Calculated properties

formula; space group; method; remark; result
V3Pd2; I4/mmm; r2SCAN; -; "reflectivity at 450 nm 59 %; reflectivity at 550 nm 64 %; reflectivity at 633 nm 62 %; reflectivity at 650 nm 62 %"
Cu2Cl3; Cc; r2SCAN+U; -; calculated density 3.56 g/cc
Pb2HfO6; P42/mnm; r2SCAN shifted to the HSE06 gap; -; "computed absorption onset energy minus bandgap 0.63 eV; lowest photon energy with direct absorption coefficient α_dir ≥ 10 μm⁻¹ 3.57 eV; coefficient of direct absorption for 589 nm light 0.00 per μm; theoretical maximum power conversion efficiency of a 0.5 μm thick solar cell from direct absorption 6.8 %"
non-crystalline HfO2-Al2O3 (molar ratio 77.3:22.7); -; r2SCAN+rVV10; a learned potential made the glass; mass density (ρ) 7.64 g/cc